{"compound": "SbAsO4", "space_group": "P2_1/c", "method": "DFT-r2SCAN", "energy separation between the two highest valence bands [eV]": 0.13}
{"compound": "C14H9ClN2O2S", "space_group": "P-1", "method": "r2SCAN+rVV10", "energy separation between the two highest valence bands [eV]": 0.06}
{"compound": "KSbP2S6", "space_group": "P2_1", "method": "DFT-r2SCAN", "energy separation between the two highest valence bands [eV]": 0.05}
{"compound": "Rb2Ga2Sb2O7", "space_group": "P-3m1", "method": "DFT-r2SCAN", "energy separation between the two highest valence bands [eV]": 0.03}